Simulation summary

hexagonal Y-Mg-Cu compound YMgCu2 (P63/mmc) / r2SCAN / C11 107 GPa / C12 59.5 GPa / C13 58.6 GPa / C33 115 GPa / C44 34.4 GPa